Simulation summary

crystal & system & theory & total magnetization of the cell [μB] & maximum spin magnetic moment on a single atom [μB] \\
\hline
lithium niobate-type ZnGeO$_{3}$ & Rh on the Ge site ($\mathrm{Rh_{Ge}}$), 12.5% Rh-doped & GGA-PBEsol & 1 & 0.484 \\